Simulation summary

PBEsol+DMFT on the frontier bands at 600 K, paramagnetic predicts that cubic BaVO3 (kelvin: 600) has a band gap in the paramagnetic state (frontier-band DMFT) of 0.0 eV, a m*/m_band (DMFT on the frontier bands) of 1.9, a γ per f.u. (DMFT, frontier bands) of 7.9 mJ/(mol K²), a long-time local moment mz (frontier-band DMFT, PM phase) of 0.4 Bohr magnetons and a z component of the instantaneous local moment in frontier-band DMFT of 1.02 Bohr magnetons.
r2SCAN+DMFT on the frontier bands at 600 K, paramagnetic gives spinel MgV2O4 (bands: r2scan, kelvin: 600) a band gap in the paramagnetic state (frontier-band DMFT) of 1.7 eV, a long-time local moment mz (frontier-band DMFT, PM phase) of 2 Bohr magnetons and a z component of the instantaneous local moment in frontier-band DMFT of 1.99 Bohr magnetons.